When YNiMnZn [R3m] is calculated with r2SCAN meta-GGA, the heat of formation is -0.22 eV/atom.
We ran HSE06 hybrid DFT on RbTlCo$_{2}$Br$_{8}$ [P-1] and found that its largest sphere-integrated Co moment magnitude is 2.86 μ_B and its largest sphere-integrated Br moment magnitude is 0.17 μ_B.